Calculated properties

- LaSnSbO₆ [P312, No. 149]: PET-MAD-S 1.6 (machine-learned potential) unit cell volume (Z = 1) 128.9 Å³
- Nd₃Ni₁₃B₂ [P6/mmm, No. 191]: rev-vdW-DF2 unit cell volume 235.6 Å³, number of atoms in the cell 18
- LuHf₂TaO₈ [Cmc2₁, No. 36]: DFT (r2SCAN) unit cell volume 553.9 Å³, number of formula units Z 4, volume per atom 11.54 Å³
- BaBi₂HfO₆ [R3, No. 146]: PET-MAD-S 1.6 (machine-learned potential) unit cell volume (hexagonal axes) 487.6 Å³, number of formula units Z 3
- W₆PtAl [Pm3̄, No. 200]: PET-OMat-S (machine-learned potential) unit cell volume 127.0 Å³, number of formula units Z 1
- Th₃Pd₃Sb₄ [I4̄3d, No. 220]: DFT (r2SCAN) unit cell volume (Z = 4) 974.0 Å³
- Y2Ni4GeP3 [P-4m2]: DFT (r2SCAN) unit cell volume 144.6 Å³, number of formula units Z 1
- Cu₂ZnSnSe₂S₂ [Pmn2₁, No. 31]: PET-MAD-S 1.6+D3(BJ) (machine-learned potential) unit cell volume 337.5 Å³, number of formula units Z 2
- MgIn₂I₆ [R3, No. 146]: r2SCAN+rVV10 unit cell volume (hexagonal axes, Z = 3) 1081 Å³, volume per atom 40.04 Å³
- HgRh₂S₄ [Fd3̄m, No. 227]: DFT (r2SCAN) unit cell volume (Z = 8) 1065 Å³, volume per atom 19.02 Å³
- BaSr₂CaS₄ [Cmmm, No. 65]: WC unit cell volume 431.1 Å³, number of atoms in the cell 16, volume per atom 26.94 Å³
- BeNiP₂O₇ [C2, No. 5]: r2SCAN+U unit cell volume 213.4 Å³, number of formula units Z 2